Computed values

Ga3In2La3O12 (Ia-3d, No. 230) by HSE06 => volume 13.6 A^3/atom